At the GAM level, Fe2Nb3Pd (space group P4/mmm) (remark: doubtful) shows a unit cell volume of 93.61 Å³ and a number of formula units Z of 1.
At the mBEEF level, AlInPSb (space group P-4m2) shows a volume of the conventional unit cell of 217.5 Å³ and a number of atoms in the cell of 8.